Computed values

* PdRb$_{2}$F$_{4}$ (#123): r2SCAN meta-GGA isochoric specific heat capacity (298 K) 0.442 J/(g K)
* wolframite-type MnMoO4 (P2/c): r²SCAN+U isochoric specific heat capacity (298 K) 0.524 J/(g K)
* Pd$_{3}$CaBa$_{2}$O$_{6}$ (#69): r2SCAN meta-GGA isochoric specific heat capacity (298 K) 0.340 J/(g K)
* B2 BaSe: r²SCAN+rVV10 isochoric specific heat capacity (298 K) 0.227 J/(g K)
* Ca$_{2}$BaO$_{3}$ (#164): r2SCAN meta-GGA isochoric specific heat capacity (298 K) 0.498 J/(g K)
* Co2FeSnO6 (R3): r²SCAN+U isochoric specific heat capacity (298 K) 0.481 J/(g K)
* BaSi$_{7}$N$_{10}$ (#7): r2SCAN meta-GGA isochoric specific heat capacity (298 K) 0.533 J/(g K)
* In$_{4}$CdP$_{4}$S (#160): r²SCAN+rVV10 isochoric specific heat capacity (298 K) 0.311 J/(g K)